Calculated properties

Boltzmann equation in r2SCAN+rVV10 gives HfAsTe (space group Immm) a wave-like tunneling fraction of the lattice thermal conductivity at room temperature from the Boltzmann transport equation with r2SCAN of 0.54 % and a r2SCAN BTE mode-averaged phonon linewidth normalized by frequency at room temperature of 0.31 %.

Boltzmann equation in r2SCAN predicts that trigonal SrSiTeO6 (space group P312) has a wave-like tunneling fraction of the lattice thermal conductivity at room temperature from the Boltzmann transport equation with r2SCAN of 2.00 %, a κ_L anisotropy (max/min) at room temperature from the r²SCAN phonon BTE of 2.05, a minimum over directions of the lattice thermal conductivity κ_l at room temperature from r2SCAN Boltzmann transport of 6.30 W/m-K, a r2SCAN BTE mode-averaged phonon linewidth normalized by frequency at room temperature of 0.90 % and a mean phonon thermal conductivity at room temperature calculated with the r2SCAN functional of 10.71 W/m-K.